Cr$_9$(PO$_4$)$_8$ (P$\bar{1}$) | r2SCAN+U | net moment 0.45 μB per atom
H$_4$CoO$_2$F$_2$ (C2/m) | r2SCAN meta-GGA | net moment 0.33 μB per atom
FeNbF6 (Fm-3m), +0.5% biaxial strain in the (001) plane | DFT-LDA | net moment 0.38 μB per atom
cerium uranium selenide (Ce2USe5) (Pnma, No. 62) | r2SCAN+rVV10 | net moment 0.50 μB per atom
Ba$_4$Sr$_3$Ca$_4$ (C2/m) | r2SCAN meta-GGA | net moment 0.00 μB per atom
La$_4$CuTi$_2$O$_{11}$ (P4/mmm) | HSE06 hybrid DFT | net moment 0.00 μB per atom
CoCu$_2$Al (11$\bar{2}$0) (R3m), 5.2 Å film | DFT (PBEsol) | net moment 0.32 μB per atom
RuGaO$_4$, (001)-cut slab, about 8 Å thick ({101} on the underlying tetragonal axes) | v2-sregTM | net moment 0.06 μB per atom
PdCr$_2$O$_6$ (Pnnm) | r2SCAN+U | net moment 0.00 μB per atom
MoInO$_4$ (Cmmm) | r2SCAN meta-GGA | net moment 0.17 μB per atom
CuIn$_2$GeO$_6$ (Pmmn) | r2SCAN meta-GGA | net moment 0.00 μB per atom
Tl2PbTcBr8 (P2/m) | r2SCAN+rVV10 | net moment 0.00 μB per atom